Simulation summary

Crystal & Space group & Functional & Result \\
\hline
tetragonal ScNi$_{2}$RhB & P4/mmm & r²SCAN & N_3d(E$_{F}$) of Sc in states/(eV·Sc atom) 0.33; N_3d(E$_{F}$) of Ni in states/(eV·Ni atom) 0.67; N_4d(E$_{F}$) of Rh in states/(eV·Rh atom) 0.49; N_2p(E$_{F}$) of B in states/(eV·B atom) 0.50 \\
monoclinic La$_{2}$YScTe$_{4}$ & P2/m & r2SCAN+rVV10 & N_5d(E$_{F}$) of La in states/(eV·La atom) 0.93; N_4f(E$_{F}$) of La in states/(eV·La atom) 0.24; N_4d(E$_{F}$) of Y in states/(eV·Y atom) 0.78; N_3d(E$_{F}$) of Sc in states/(eV·Sc atom) 1.35; N_5s(E$_{F}$) of Te in states/(eV·Te atom) 0.006; N_5p(E$_{F}$) of Te in states/(eV·Te atom) 0.073 \\
Ba2Pt3ZnSi4 & P-4m2 & r²SCAN & N_5d(E$_{F}$) of Ba in states/(eV·Ba atom) 0.47; N_5d(E$_{F}$) of Pt in states/(eV·Pt atom) 0.26; N_3d(E$_{F}$) of Zn in states/(eV·Zn atom) 0.016; N_3p(E$_{F}$) of Si in states/(eV·Si atom) 0.51 \\
Ba2TaO4 & I4/mmm & r²SCAN & N_5d(E$_{F}$) of Ba in states/(eV·Ba atom) 0.35; N_5d(E$_{F}$) of Ta in states/(eV·Ta atom) 1.04; N_2p(E$_{F}$) of O in states/(eV·O atom) 0.053 \\
Pd12Cu6Ga & R-3 & r²SCAN & N_4d(E$_{F}$) of Pd in states/(eV·Pd atom) 0.82; N_3d(E$_{F}$) of Cu in states/(eV·Cu atom) 0.18; N_4s(E$_{F}$) of Ga in states/(eV·Ga atom) 0.064; N_4p(E$_{F}$) of Ga in states/(eV·Ga atom) 0.17 \\
monoclinic CaCuSn$_{2}$ & P2$_{1}$/m & r²SCAN & N_3d(E$_{F}$) of Ca in states/(eV·Ca atom) 0.23; N_3d(E$_{F}$) of Cu in states/(eV·Cu atom) 0.085; N_5s(E$_{F}$) of Sn in states/(eV·Sn atom) 0.047; N_5p(E$_{F}$) of Sn in states/(eV·Sn atom) 0.28 \\
tetragonal YZrAg$_{4}$ & P4/mmm & r²SCAN & N_4d(E$_{F}$) of Y in states/(eV·Y atom) 0.43; N_4d(E$_{F}$) of Zr in states/(eV·Zr atom) 0.70; N_4d(E$_{F}$) of Ag in states/(eV·Ag atom) 0.025 \\
cubic ordered W$_{0.75}$Mo$_{0.25}$ & Fm$\bar{3}$m & r²SCAN & N_5d(E$_{F}$) of W in states/(eV·W atom) 0.36; N_4d(E$_{F}$) of Mo in states/(eV·Mo atom) 0.48 \\
monoclinic Ag$_{2}$Au$_{2}$Zn$_{3}$ & C2/m & r²SCAN & N_4d(E$_{F}$) of Ag in states/(eV·Ag atom) 0.041; N_5d(E$_{F}$) of Au in states/(eV·Au atom) 0.059; N_3d(E$_{F}$) of Zn in states/(eV·Zn atom) 0.005 \\
monoclinic Sc$_{2}$Mn$_{4}$Al$_{3}$C$_{3}$ & C2/c & r²SCAN & N_3d(E$_{F}$) of Sc in states/(eV·Sc atom) 0.43; N_3d(E$_{F}$) of Mn in states/(eV·Mn atom) 0.62; N_3p(E$_{F}$) of Al in states/(eV·Al atom) 0.14; N_2p(E$_{F}$) of C in states/(eV·C atom) 0.12 \\
ScMnNiP2 & I-4m2 & r²SCAN & N_3d(E$_{F}$) of Sc in states/(eV·Sc atom) 0.45; N_3d(E$_{F}$) of Mn in states/(eV·Mn atom) 0.54; N_3d(E$_{F}$) of Ni in states/(eV·Ni atom) 0.30; N_3p(E$_{F}$) of P in states/(eV·P atom) 0.092 \\
Y6BiAs2P3 & C2/m & r²SCAN & N_4d(E$_{F}$) of Y in states/(eV·Y atom) 0.12; N_6s(E$_{F}$) of Bi in states/(eV·Bi atom) 0.00; N_6p(E$_{F}$) of Bi in states/(eV·Bi atom) 0.18; N_4s(E$_{F}$) of As in states/(eV·As atom) 0.00; N_4p(E$_{F}$) of As in states/(eV·As atom) 0.073; N_3p(E$_{F}$) of P in states/(eV·P atom) 0.061 \\